| Crystal | Symmetry | System | Functional | Remark | Result |
|---|---|---|---|---|---|
| Sc₆TeSe₅ | C2/m, monoclinic | - | r²SCAN | - | reflection dip wavelength λ_dip 470 nm; reflectance at the local minimum of the reflection spectrum 8 % |
| Ta₁₃.₇Si₉.₆Hf₇.₈O₆₈.₉ glass | - | - | r²SCAN+rVV10 | a learned potential made the glass | mass per unit volume 6.26 g/cc |
| Sc₁₀Ge₃Bi₃ | P6̄2m, hexagonal | - | r²SCAN | - | density of states at the Fermi level with spin-orbit coupling 0.76 per eV per atom |
| stannite Cu₂ZnSiTe₄ | I4̄2m, tetragonal | (001) slab | r²SCAN+rVV10 | - | H₂O adsorption energy E_ads from the exchange-correlation functional used in this trial -0.46 eV |
| Na2ThAs2 | P-3m1 | - | PET-OMat-S (machine-learned potential) | - | lowest optical-branch frequency at the BZ center (negative for an imaginary mode) 100.5 cm^-1 |
| film of a-Si₀.₈Hf₀.₂O₂ on SiGe | - | - | r²SCAN with hybrid band edges | a learned potential made the glass; this method failed its lab check | conduction band offset (CBO, Si₀.₈Hf₀.₂O₂ relative to SiGe) 3.393 eV; valence band offset (VBO, barrier for holes) 4.682 eV |
| TiNbVW | F4̄3m, cubic | -0.75% biaxial strain in the (001) plane | r²SCAN | - | electronic density of states near the Fermi level (within about 0.2 eV) 1.592 states/eV per atom; average electron speed at the Fermi level 3.881 10⁵ m/s; E(ε) − E(0) 1.340 meV/atom; half-trace of the in-plane stress tensor (compression negative) -1.892 GPa |
| ZnAl₂GeN₄ | I4̄2m, tetragonal | at 300 K | r²SCAN | - | median phonon MFP for thermal transport 330 nm; median velocity of the phonons responsible for heat conduction 5.0 km/s; thermal-conductivity-weighted median phonon lifetime 65 ps |
| Pb5(PO4)3Cl | P63/m | (10-12) surface, ending in O (out of Pb2O) over O (out of Pb2O2), O, half a plane of Pb2P2O2, Pb2O (out of Pb2O2), 2 Pb (out of Pb2O) and O, from the bulk band edges | r²SCAN | - | surface electron affinity χ 2.73 eV |
| Fe₃Co₄Pd | Pm, monoclinic | +1.5% biaxial strain in the (001) plane | EAM (force field) | - | average volume per atom 11.8 Å³ per atom |
| Fe₂RuZnC | P4/mmm, tetragonal | - | r²SCAN | - | net magnetic moment μ 0.00 μB per atom |
| zinc-blende ZnSe | - | Ga–vacancy pair moving on the Zn sublattice, charge state -1 | RPA+ on HSE06's orbitals | this method missed its lab check | three-dimensional diffusion barrier 1.70 eV |
| Y₃Ir₂PdIn₂Sn | Amm2, orthorhombic | (010) slab, outermost layer half a layer of In, subsurface YPdSn | r²SCAN | - | WF 3.93 eV |
| C8H11N3O4Zn | P-1 | - | r²SCAN+rVV10 | - | minimum nitrogen–hydrogen bond distance d_min 1.01 Å; minimum carbon–hydrogen bond distance d_min 1.08 Å; minimum carbon–oxygen bond distance d_min 1.26 Å; minimum carbon–nitrogen bond distance d_min 1.33 Å; minimum zinc–oxygen bond distance d_min 2.04 Å |
| antifluorite dipotassium oxide | - | - | PBEsol | - | bulk modulus B 31 GPa |
| Ba₂CaC₆O₆N₆ | R3̄, rhombohedral | Ca monovacancy (VCa) | HSE06 | further charges may be stable | (-/2-) thermodynamic transition level above the valence band edge 0.74 eV; (-/2-) thermodynamic transition level below the conduction band edge 5.29 eV |
| Na2SbO(OH)5 | P-1 | - | r²SCAN | - | number of electrons in occupied 5s states per Sb atom 0.8; occupied Sb 5s band centre relative to the VBM -8.11 eV; number of electrons in occupied 5p states per Sb atom 1.2; occupied Sb 5p band centre relative to the VBM -4.56 eV; number of electrons in occupied 2p states per O atom 5.1; occupied O 2p band centre relative to the VBM -2.26 eV |
| Ca₃YZr₂As₆ | C2/m, monoclinic | - | r²SCAN | - | bulk modulus B 71 GPa |
| Sr₂La₂Cu₃FeO₁₀ | Pbam, orthorhombic | - | HSE06 | - | largest absolute integrated magnetization in any Fe atomic sphere 3.90 μ_B; largest absolute integrated magnetization in any Cu atomic sphere 0.56 μ_B |
| c-silicon | - | Al-Al pair (AlSi–AlSi) | HSE06 | - | binding energy of the complex (positive if bound) for EF at the VBM 0.67 eV; binding energy of the complex (positive if bound) for EF at midgap -0.37 eV; binding energy of the complex (positive if bound) for EF at the CBM -0.83 eV; binding energy of the complex (positive if bound) for neutral pair from neutral constituents 0.67 eV |
| Ba₄US₆ | R3̄c, rhombohedral | - | r²SCAN+rVV10 | - | mh* (ab plane) 22 m0; mh* along c 37 m0 |
| B3AlP3As | Pmm2 | - | PET-MAD-S 1.6 (machine-learned potential) | - | bulk modulus B 131 GPa |
| Ca3GeN3 | R-3 | at 600 K | r²SCAN | - | κL along a 3.6 W/(m K); κ_lat (b axis) 3.6 W/(m K); phonon thermal conductivity parallel to c 3.2 W/(m K) |
| C₁₆H₇CuN₉ | P1̄, triclinic | - | r²SCAN+rVV10 | - | second-order elastic constant C45 0.5 GPa; second-order elastic constant C46 2.6 GPa; second-order elastic constant C56 -3.0 GPa |
| InAlF₄ | C2/c, monoclinic | holes in the valence band | HSE06+SOC | - | absolute Seebeck coefficient S(T = 900 K) at doping level N = 1e+18 cm⁻³ 680 μV/K; absolute Seebeck coefficient S(T = 900 K) at doping level N = 1e+19 cm⁻³ 482 μV/K; absolute Seebeck coefficient S(T = 900 K) at doping level N = 1e+20 cm⁻³ 284 μV/K; absolute Seebeck coefficient S(T = 900 K) at doping level N = 1e+21 cm⁻³ 96 μV/K |
| Sc₂Ni₂Zn₃ | C2/m, monoclinic | - | r²SCAN | metallic, and in good metals electrons carry most of the heat | K/μ 2.38; longitudinal elastic wave velocity (vl) 5.22 km/s; S-wave velocity VS 2.71 km/s; average acoustic velocity 3.03 km/s; θD 365 K; minimum lattice contribution to the thermal conductivity 0.97 W/(m K) |
| Ba₄SrAg | P2₁/m, monoclinic | - | r²SCAN | - | strontium site moment 0.10 μ_B |
| YCu₄ | I4/mmm, tetragonal | - | r²SCAN | - | plasma frequency 5.96 eV; rms Fermi velocity ⟨v_F²⟩^(1/2) 7.32 ×10⁵ m/s; ρ0 × λ 10.6 ×10⁻¹⁶ Ω m²; ωp,min 4.87 eV; largest principal value of ωp 6.43 eV; ρλ along the most favorable axis 9.25 ×10⁻¹⁶ Ω m² |
| monoclinic PbTi₃O₇(001)/rhombohedral Bi₂GeTe₄(0001) junction | - | - | r²SCAN+rVV10 | - | work of separation 0.317 J/m²; minimum distance across the interface d_min 3.18 Å; interface dipole barrier 0.268 eV |
| H₂Hg₂O₃ | P3̄m1, trigonal | on the lattice of H2Cd2O3 | vdW-DF-cx | - | calculated bandgap 0.00 eV |
| MgH₄C₄O₆ | I222, orthorhombic | - | r²SCAN | signs depend on the cell's orientation | e14 coefficient -0.11 C m⁻²; e25 coefficient 0.11 C m⁻²; e36 coefficient 0.08 C m⁻² |
| BaGaSb₃ | Cc, monoclinic | - | r²SCAN+rVV10 | - | electric field gradient Vzz at Ba 7.39 ×10²¹ V/m²; ηQ(Ba) 0.97; Ba NQCC (absolute value) 42.2 MHz; highest pure quadrupole resonance frequency of barium 24.2 MHz; electric field gradient Vzz at Ga 3.31 ×10²¹ V/m²; ηQ(Ga) 0.87 |